First-principles data

CaAl<sub>2</sub>S<sub>4</sub> in #70, T = 300 K by DFT (r2SCAN) -> lattice thermal conductivity along the a axis 3.4 W/m·K, b-axis lattice thermal conductivity 2.4 W/m·K, lattice thermal conductivity along [001] 1.5 W/m·K
AgPN<sub>2</sub> in #122, T = 300 K by DFT (r2SCAN) -> κ<sub>L</sub> 16 W/m·K, isotopically pure lattice thermal conductivity 16 W/m·K, lattice thermal conductivity κ<sub>L</sub> for 100 nm grains 8.0 W/m·K, phonon thermal diffusivity 6.2 mm²/s, constant-volume heat capacity 2.49 MJ/(m³ K), anharmonic phonon linewidth as a percentage of phonon frequency (weighted by heat capacity) 1.5
Be5Te3Se2 in I-4m2, at 300 K by DFT (r2SCAN) -> lattice thermal conductivity along the a axis 42 W/m·K, b-axis lattice thermal conductivity 42 W/m·K, lattice thermal conductivity along [001] 22 W/m·K
CuSeO<sub>4</sub> in #15, T = 600 K by DFT (r2SCAN) -> lattice thermal conductivity along the a axis 3.9 W/m·K, b-axis lattice thermal conductivity 1.3 W/m·K, lattice thermal conductivity along [001] 2.9 W/m·K
mullite-type Bi<sub>2</sub>Al<sub>4</sub>O<sub>9</sub>, T = 300 K by DFT (r2SCAN) -> κ<sub>L</sub> 8.8 W/m·K, isotopically pure lattice thermal conductivity 8.8 W/m·K, lattice thermal conductivity κ<sub>L</sub> for 100 nm grains 4.8 W/m·K, phonon thermal diffusivity 3.6 mm²/s, constant-volume heat capacity 2.44 MJ/(m³ K), anharmonic phonon linewidth as a percentage of phonon frequency (weighted by heat capacity) 1.2
Ba<sub>6</sub>Te<sub>2</sub>Se<sub>3</sub>S in #12, T = 300 K by r²SCAN+rVV10 -> κ<sub>L</sub> 3.0 W/m·K, isotopically pure lattice thermal conductivity 3.0 W/m·K, lattice thermal conductivity κ<sub>L</sub> for 100 nm grains 2.0 W/m·K, phonon thermal diffusivity 2.8 mm²/s, constant-volume heat capacity 1.07 MJ/(m³ K), anharmonic phonon linewidth as a percentage of phonon frequency (weighted by heat capacity) 2.0
vivianite-type Ni<sub>3</sub>(PO<sub>4</sub>)<sub>2</sub>·8H<sub>2</sub>O, T = 300 K by r²SCAN+U+rVV10 -> κ<sub>L</sub> 4.9 W/m·K, isotopically pure lattice thermal conductivity 5.0 W/m·K, lattice thermal conductivity κ<sub>L</sub> for 100 nm grains 3.8 W/m·K, phonon thermal diffusivity 1.8 mm²/s, constant-volume heat capacity 2.69 MJ/(m³ K)
SrRuTeO<sub>6</sub> in #149, T = 600 K by DFT (r2SCAN) -> lattice thermal conductivity along the a axis 3.1 W/m·K, b-axis lattice thermal conductivity 3.1 W/m·K, lattice thermal conductivity along [001] 1.6 W/m·K
Cu<sub>2</sub>ScO<sub>4</sub> in #15, T = 600 K by DFT (r2SCAN) -> κ<sub>L</sub> 6.2 W/m·K, isotopically pure lattice thermal conductivity 6.3 W/m·K, lattice thermal conductivity κ<sub>L</sub> for 100 nm grains 5.0 W/m·K, phonon thermal diffusivity 1.6 mm²/s, constant-volume heat capacity 3.89 MJ/(m³ K), anharmonic phonon linewidth as a percentage of phonon frequency (weighted by heat capacity) 2.4
Na<sub>6</sub>PbO<sub>5</sub> in #107, T = 300 K by DFT (r2SCAN) -> lattice thermal conductivity along the a axis 2.8 W/m·K, b-axis lattice thermal conductivity 2.8 W/m·K, lattice thermal conductivity along [001] 2.7 W/m·K
LaGaOSe<sub>2</sub> in #29, T = 300 K by DFT (r2SCAN) -> lattice thermal conductivity along the a axis 4.5 W/m·K, b-axis lattice thermal conductivity 2.1 W/m·K, lattice thermal conductivity along [001] 5.2 W/m·K
La<sub>2</sub>GeI<sub>2</sub> in #166, T = 300 K by r²SCAN+rVV10 -> κ<sub>L</sub> 3.4 W/m·K, isotopically pure lattice thermal conductivity 3.4 W/m·K, lattice thermal conductivity κ<sub>L</sub> for 100 nm grains 2.3 W/m·K, phonon thermal diffusivity 3.1 mm²/s, constant-volume heat capacity 1.08 MJ/(m³ K), anharmonic phonon linewidth as a percentage of phonon frequency (weighted by heat capacity) 1.1
LaTaO<sub>4</sub> in #13, T = 300 K by DFT (r2SCAN) -> lattice thermal conductivity along the a axis 6.5 W/m·K, b-axis lattice thermal conductivity 4.9 W/m·K, lattice thermal conductivity along [001] 6.7 W/m·K
La<sub>3</sub>ScS<sub>6</sub> in #58, T = 600 K by DFT (r2SCAN) -> κ<sub>L</sub> 1.1 W/m·K, isotopically pure lattice thermal conductivity 1.1 W/m·K, lattice thermal conductivity κ<sub>L</sub> for 100 nm grains 1.0 W/m·K, phonon thermal diffusivity 0.67 mm²/s, constant-volume heat capacity 1.71 MJ/(m³ K), anharmonic phonon linewidth as a percentage of phonon frequency (weighted by heat capacity) 4.6
Na2MgGeO4 in Pc, at 300 K by DFT (r2SCAN) -> lattice thermal conductivity along the a axis 7.1 W/m·K, b-axis lattice thermal conductivity 6.2 W/m·K, lattice thermal conductivity along [001] 8.3 W/m·K
Y2ZnMnO6 in P21/c, at 600 K by r²SCAN+U -> lattice thermal conductivity along the a axis 2.7 W/m·K, b-axis lattice thermal conductivity 2.6 W/m·K, lattice thermal conductivity along [001] 2.8 W/m·K
Ca<sub>2</sub>MnRhO<sub>6</sub> in #11, T = 300 K by r²SCAN+U -> lattice thermal conductivity along the a axis 6.5 W/m·K, b-axis lattice thermal conductivity 7.5 W/m·K, lattice thermal conductivity along [001] 7.0 W/m·K
RuAsP in #10, T = 600 K by DFT (r2SCAN) -> κ<sub>L</sub> 13 W/m·K, isotopically pure lattice thermal conductivity 14 W/m·K, lattice thermal conductivity κ<sub>L</sub> for 100 nm grains 9.3 W/m·K, phonon thermal diffusivity 5.3 mm²/s, constant-volume heat capacity 2.55 MJ/(m³ K), anharmonic phonon linewidth as a percentage of phonon frequency (weighted by heat capacity) 1.0
MgCrN<sub>2</sub> in #194, T = 600 K by DFT (r2SCAN) -> lattice thermal conductivity along the a axis 26 W/m·K, b-axis lattice thermal conductivity 26 W/m·K, lattice thermal conductivity along [001] 17 W/m·K
ZnAl<sub>4</sub>S<sub>7</sub> in #31, T = 300 K by r²SCAN+rVV10 -> κ<sub>L</sub> 3.3 W/m·K, isotopically pure lattice thermal conductivity 3.3 W/m·K, lattice thermal conductivity κ<sub>L</sub> for 100 nm grains 2.1 W/m·K, phonon thermal diffusivity 2.2 mm²/s, constant-volume heat capacity 1.45 MJ/(m³ K), anharmonic phonon linewidth as a percentage of phonon frequency (weighted by heat capacity) 1.3
Ho<sub>2</sub>ZnS<sub>4</sub> in #62, T = 300 K by DFT (r2SCAN) -> lattice thermal conductivity along the a axis 3.2 W/m·K, b-axis lattice thermal conductivity 4.7 W/m·K, lattice thermal conductivity along [001] 4.4 W/m·K
beta-GaO(OH), T = 300 K by DFT (r2SCAN) -> lattice thermal conductivity along the a axis 17 W/m·K, b-axis lattice thermal conductivity 9.8 W/m·K, lattice thermal conductivity along [001] 10 W/m·K
Ru(TeO<sub>3</sub>)<sub>2</sub> in #14, T = 600 K by DFT (r2SCAN) -> lattice thermal conductivity along the a axis 3.3 W/m·K, b-axis lattice thermal conductivity 1.4 W/m·K, lattice thermal conductivity along [001] 2.1 W/m·K
Sr<sub>5</sub>P<sub>8</sub> in #12, T = 600 K by r²SCAN+rVV10 -> κ<sub>L</sub> 1.5 W/m·K, isotopically pure lattice thermal conductivity 1.5 W/m·K, lattice thermal conductivity κ<sub>L</sub> for 100 nm grains 1.2 W/m·K, phonon thermal diffusivity 0.96 mm²/s, constant-volume heat capacity 1.58 MJ/(m³ K), anharmonic phonon linewidth as a percentage of phonon frequency (weighted by heat capacity) 3.9